Computed values

We ran HSE06 hybrid DFT on Zr5O2N5 (C2/m) and found that its bulk modulus K at the HSE06 level is 246 GPa, its elastic shear modulus μ at the HSE06 level is 133 GPa and its Young's modulus calculated with HSE06 is 339 GPa.

When Cu2Al2Te3Se (C2, No. 5) is calculated with HSE06+D3, the bulk modulus K at the HSE06 level is 64 GPa, the elastic shear modulus μ at the HSE06 level is 27 GPa, the Young's modulus calculated with HSE06 is 72 GPa, the mean sound speed is 2.521 km/s and the G_min is 16.4 GPa.

We ran HSE06 hybrid DFT on CaAlSi2 (P-3m1, No. 164) and found that its bulk modulus K at the HSE06 level is 62.7 GPa, its elastic shear modulus μ at the HSE06 level is 39 GPa and its Young's modulus calculated with HSE06 is 96 GPa.